First-principles data

1. VNbO4 in Cmmm: PET-OMat-S (machine-learned potential) unit cell volume (Z = 2) 139.5 Å³
2. Mn2Pd3 in I4/mmm: r2SCAN meta-GGA unit cell volume (10 atoms) 148.0 Å³, volume per atom 14.80 Å³
3. AgZn2GaS2Se2 in Cm: SevenNet-0 (machine-learned potential) unit cell volume 368.8 Å³, number of formula units Z 2, volume per atom 23.05 Å³
4. TaPtCu in Pnma: r2SCAN meta-GGA unit cell volume 178.4 Å³, number of atoms in the cell 12